* Hg3CdTe4 (space group P-43m), Te vacancy: a hydrogen-like model (on r²SCAN+rVV10's band mass) (remark: a hydrogen-like estimate) distance of the anion vacancy's deepest level from a band edge, by HSE06 0.01 eV, defect's donor level by HSE06, below the conduction-band bottom 0.00 eV